Cd1 O3 Pb1 (No. 221)
functional: MACE-MPA-0 (machine-learned potential)
unit cell volume (5 atoms): 73.81 Å³
volume per atom: 14.76 Å³

NbRu5C4 (P4/mmm)
functional: DFT-r2SCAN
volume of the unit cell (10 atoms): 109.5 Å³

CoNi5Ge3 (Amm2)
functional: MACE-MPA-0 (machine-learned potential)
cell volume: 213.7 Å³
number of atoms in the cell: 18
volume per atom: 11.87 Å³

Ni1 Pt1 Zn1 (No. 8)
functional: DFT-r2SCAN
volume of the unit cell (Z = 4): 156.5 Å³
volume per atom: 13.04 Å³

Co1 Lu3 (No. 62)
functional: DFT-r2SCAN
volume of the unit cell: 370.4 Å³
number of formula units Z: 4

Ge2 La1 (No. 166)
functional: DFT-r2SCAN
cell volume (hexagonal axes): 228.1 Å³
number of atoms in the cell: 9

Al1 Br2 (No. 12)
functional: PBEsol+D4
remark: doubtful: it relaxed to a cell whose proportions differ from the given one's by over 8%
unit cell volume: 360.9 Å³
number of atoms in the cell: 12

Pb3 Se1 Sn1 Te3 (No. 123)
functional: DFT (LDA)
unit cell volume (8 atoms): 247.6 Å³

Na3AuS2 (R-3c)
functional: r2SCAN+rVV10
unit cell volume (hexagonal axes): 817.2 Å³
number of formula units Z: 6
volume per atom: 22.70 Å³

Mo1 W3 Zr6 (No. 38)
functional: DFT-r2SCAN
cell volume V: 396.5 Å³
number of formula units Z: 2

Co1 Cs1 F4 Li1 (No. 14)
functional: PBE+U
unit-cell volume: 537.9 Å³
number of atoms in the cell: 28

Co1 H6 Rb3 (No. 225)
functional: DFT-r2SCAN
volume of the unit cell: 613.7 Å³
number of atoms in the cell: 40